First-principles data

C2FeSc [Amm2], on the lattice of ErFeC2 / PBEsol+DMFT / electronic heat capacity coefficient γ 13.048 mJ/(mol K²)
IrCoPbO6 [P312] / PBEsol+DMFT / electronic heat capacity coefficient γ 14.643 mJ/(mol K²)
MoNbS6W [P3m1] / PBEsol+DMFT / electronic heat capacity coefficient γ 6.633 mJ/(mol K²)
Y2Ta2Rh3 [R-3m] / PBEsol+DMFT / electronic heat capacity coefficient γ 11.753 mJ/(mol K²)
AuPt4Ti5 [P4/mmm] / PBEsol+DMFT / electronic heat capacity coefficient γ 35.24 mJ/(mol K²)
CuNiSiSr [P6_3mc] / PBEsol+DMFT / electronic heat capacity coefficient γ 5.172 mJ/(mol K²)
CuInIrTi [F-43m] / PBEsol+DMFT / electronic heat capacity coefficient γ 8.584 mJ/(mol K²)
MoTe6V2 [C2/m], -2.25% uniaxial strain along [010] / PBEsol+DMFT / electronic heat capacity coefficient γ 11.745 mJ/(mol K²)
BaCoFeP2 [I-4m2] / PBEsol+DMFT / electronic heat capacity coefficient γ 5.540 mJ/(mol K²)
C2N2Ti5V3 [Cm] / PBEsol+DMFT / electronic heat capacity coefficient γ 20.45 mJ/(mol K²)
AgNi6Rh [P4/mmm] / PBEsol+DMFT / electronic heat capacity coefficient γ 69.680 mJ/(mol K²)
CaCo4Sn6 [I-42m], (001) surface, 4.6 Å film / PBEsol+DMFT / electronic heat capacity coefficient γ 62.69 mJ/(mol K²)
FeMnTi2 [P4/mmm], P4/mmm order with 67% unlike pairs / PBEsol+DMFT / electronic heat capacity coefficient γ 11.044 mJ/(mol K²)
CSiTiW [R3m] / PBEsol+DMFT / electronic heat capacity coefficient γ 7.668 mJ/(mol K²)
AuCuNi2 [I-4m2] / PBEsol+DMFT / electronic heat capacity coefficient γ 26.752 mJ/(mol K²)
FeSn2Y6 [P-62m], (10-10) surface, 7.0 Å film / PBEsol+DMFT / electronic heat capacity coefficient γ 19.377 mJ/(mol K²)
Nb6InGa [Pm-3] / PBEsol+DMFT / electronic heat capacity coefficient γ 39.032 mJ/(mol K²)
DyRu2Si2 [I4/mmm] / PBEsol+DMFT / electronic heat capacity coefficient γ 5.650 mJ/(mol K²)
HfMo2Ti [Fm-3m] / PBEsol+DMFT / electronic heat capacity coefficient γ 17.208 mJ/(mol K²)
HfCrP [Pnma], (001) surface, 11.2 Å film / PBEsol+DMFT / electronic heat capacity coefficient γ 12.126 mJ/(mol K²)
FeIr2Ta [I-4m2], on the lattice of CrFeIr2 / PBEsol+DMFT / electronic heat capacity coefficient γ 12.500 mJ/(mol K²)
Hf4MoN4 [I4/m] / PBEsol+DMFT / electronic heat capacity coefficient γ 5.139 mJ/(mol K²)
CoPt5 [P4/mmm] / PBEsol+DMFT / electronic heat capacity coefficient γ 64.56 mJ/(mol K²)
IrO4Ru [Cmmm], +3% uniaxial strain along [010], other dimensions held / PBEsol+DMFT / electronic heat capacity coefficient γ 12.936 mJ/(mol K²)
Al2AuNi [P3m1] / PBEsol+DMFT / electronic heat capacity coefficient γ 4.456 mJ/(mol K²)
Co2ZnZr [Fm-3m] / PBEsol+DMFT / electronic heat capacity coefficient γ 3.212 mJ/(mol K²)
S3Se3TaV2 [Cm], on the lattice of TaMo2S3Se3 / PBEsol+DMFT / electronic heat capacity coefficient γ 36.747 mJ/(mol K²)
CoIn2Sn [F-43m] / PBEsol+DMFT / electronic heat capacity coefficient γ 73.84 mJ/(mol K²)
Mo2STe7V2 [P3m1], -0.5% uniaxial strain along [0001] / PBEsol+DMFT / electronic heat capacity coefficient γ 46.85 mJ/(mol K²)
TiMoSi4 [C2/m], (100) surface, 13.5 Å film / PBEsol+DMFT / electronic heat capacity coefficient γ 9.264 mJ/(mol K²)
MoN3V2 [R32] / PBEsol+DMFT / electronic heat capacity coefficient γ 7.842 mJ/(mol K²)
Al2Co7 [P-3m1] / PBEsol+DMFT / electronic heat capacity coefficient γ 226.98 mJ/(mol K²)